First-principles data

According to optB88-vdW, Ti3Rh6Sn2Ge in Immm, No. 71 has a cell volume (24 atoms) of 369.0 Å³.

According to DFT (r2SCAN), fluorite-type cobalt disilicide has a cell volume (12 atoms) of 150.1 Å³ and a volume per atom of 12.51 Å³.

At the DFT (PBEsol) level, HfRu2Ti in P4/mmm, No. 123 shows a cell volume (4 atoms) of 61.50 Å³.

At the optB86b-vdW level, NaLiBe2Sb2 in P-3m1, No. 164 shows a cell volume of 119.1 Å³ and a number of formula units Z of 1.

According to DFT (r2SCAN), Sc2NbN3 in I4/mmm, No. 139 has a cell volume of 132.0 Å³ and a number of atoms in the cell of 12.

According to DFT (r2SCAN), ZnTiSb2O6 in Pm, No. 6 has a cell volume of 139.7 Å³, a number of formula units Z of 1 and a volume per atom of 13.97 Å³.

At the DFT (r2SCAN) level, LiB2PO6 in C2/c, No. 15 shows a cell volume (Z = 4) of 351.2 Å³ and a volume per atom of 8.780 Å³.

At the DFT (PBEsol) level, B2 AgCd shows a cell volume of 36.36 Å³ and a number of atoms in the cell of 2.

At the PET-MAD-S 1.6 (machine-learned potential) level, willemite-II silicon nitride shows a cell volume (Z = 4) of 267.8 Å³.

At the DFT-LDA level, Hf2ZrSiO8 in Cm, No. 8 shows a cell volume (Z = 2) of 282.1 Å³.

According to rev-vdW-DF2, AlBN2 in P-6m2 has a cell volume of 45.67 Å³ and a number of formula units Z of 1.

According to rSCAN, Hf2SnO6 in Immm, No. 71 has a cell volume (Z = 2) of 192.6 Å³ and a volume per atom of 10.70 Å³.

At the rSCAN level, CdTe2 in Pa-3 shows a cell volume of 378.4 Å³ and a number of atoms in the cell of 12.

At the DFT (PBEsol) level, Co3RhAg2Cu2 in P1, No. 1 shows a cell volume (8 atoms) of 101.9 Å³.

At the BEEF-vdW level, 1T-silicon ditelluride in P-3m1, No. 164 shows a cell volume of 88.13 Å³ and a number of atoms in the cell of 3.

At the PET-OMat-S (machine-learned potential) level, LiPSe2 in C2/m, No. 12 shows a cell volume (16 atoms) of 345.5 Å³.